CuRhAg4 (I422); r²SCAN; cell volume 199.6 Å³; number of atoms in the cell 12
half-Heusler IrHfSb; HSE06; unit cell volume 246.4 Å³; number of atoms in the cell 12; volume per atom 20.53 Å³
BaCuO2 (Cmcm); r²SCAN; unit cell volume 263.5 Å³; number of formula units Z 4; volume per atom 16.47 Å³
Sn2HfSSe5 (P3m1); HSE06+D3; unit-cell volume (9 atoms) 232.7 Å³
SrBaAs (R3m); vdW-DF-cx; cell volume V (hexagonal axes) 404.8 Å³; number of formula units Z 3
LuF3 (P-3m1); PET-MAD-S 1.6 (machine-learned potential); unit cell volume 54.90 Å³; number of formula units Z 1
HF (Cmc21); r²SCAN; cell volume 69.84 Å³; number of formula units Z 4
TiZr7N4 (Imm2); PET-OMat-S (machine-learned potential); unit cell volume 377.4 Å³; number of formula units Z 2